First-principles data

With r2SCAN meta-GGA, we obtain for CsFeIO6 in P312, no. 149 an in-plane (ab) hole effective mass of 6.2 m₀.

With r2SCAN meta-GGA, we obtain for Bi3K3O8Sn in R-3m, no. 166 an in-plane (ab) hole effective mass of 1.6 m₀ and a hole effective mass along [001] of 7.1 m₀.

Calculations on K2HgCdF6 in P21/c with r2SCAN meta-GGA yield a hole effective mass perpendicular to the ab plane of 1.1 m₀, a hole eff. mass (b direction) of 1.4 m₀ and a m_h* (∥ a) of 1.5 m₀.

With r2SCAN+U, we obtain for Ni2V2O7 in P21/c a hole effective mass m_h* at 3° from [100] of 3.8 m₀, a hole eff. mass (b direction) of 7.8 m₀ and a hole eff. mass (3° from ab-plane normal) of 25 m₀.

With r2SCAN+rVV10, we obtain for Au2CeK2Se4 in C2/m, no. 12 a hole eff. mass (b direction) of 0.36 m₀, a hole effective mass along a direction 23° from [10−1] of 8.1 m₀ and a hole effective mass along a direction 13° from [101] of 15 m₀.

With r2SCAN meta-GGA, we obtain for ClInO4W in C2/m, no. 12 a hole eff. mass (b direction) of 2.9 m₀, a hole effective mass m_h* at 6° from [100] of 8.7 m₀ and a hole eff. mass (6° from ab-plane normal) of 18 m₀.

Calculations on K2AgMgF6 in P4/mmm with r2SCAN meta-GGA yield an in-plane (ab) hole effective mass of 1.6 m₀ and a hole effective mass along [001] of 23 m₀.

Calculations on Br4Hg2Pa in C2/m, no. 12 with r2SCAN+rVV10 yield a hole effective mass perpendicular to the ab plane of 0.71 m₀, a m_h* (∥ a) of 3.3 m₀ and a hole eff. mass (b direction) of 3.7 m₀.

With r2SCAN+rVV10, we obtain for Na2Y2NpSe6 in C2/m a hole effective mass m_h* at 2° from [100] of 4.1 m₀, a hole eff. mass (b direction) of 8.6 m₀ and a hole eff. mass (2° from ab-plane normal) of 27 m₀.

Calculations on Tl3UI2F6 in C2/m with r2SCAN+U yield a m* of holes at 3° from the c-axis of 0.38 m₀, a hole eff. mass (b direction) of 0.54 m₀ and a hole effective mass at 3° from the a* axis of 6.8 m₀.

Calculations on ordered Mg0.5Hg0.5Se in I-42d, no. 122 with r2SCAN+rVV10 yield an in-plane (ab) hole effective mass of 1.0 m₀ and a hole effective mass along [001] of 0.98 m₀.

Calculations on NpCl4F in I4/m with r2SCAN+rVV10 yield an in-plane (ab) hole effective mass of 24 m₀.

Calculations on ClGaHgTe in P3m1, no. 156 with r2SCAN+rVV10 yield an in-plane (ab) hole effective mass of 1.1 m₀ and a hole effective mass along [001] of 1.0 m₀.

With r2SCAN meta-GGA, we obtain for AsBaLi2PSr in P3m1, no. 156 an in-plane (ab) hole effective mass of 0.59 m₀ and a hole effective mass along [001] of 0.52 m₀.

With r2SCAN+rVV10, we obtain for ordered In0.5Al0.5As in R3m, no. 160 an in-plane (ab) hole effective mass of 0.29 m₀ and a hole effective mass along [001] of 1.4 m₀.